Calculated properties

With DFT-r2SCAN, we obtain for Zr2CrCo3 (R-3m) an interband ε2 (0.5 eV) of 82, an interband ε2 (0.75 eV) of 58, an interband ε2 (1 eV) of 42, an interband ε2 (1.25 eV) of 37, an interband ε2 (1.5 eV) of 35 and an interband ε2 (2 eV) of 30.
With DFT-r2SCAN, we obtain for Nd₂Rh₂Al (C2/c) (remark: 4f levels left out) a calculated band gap of 0.00 eV.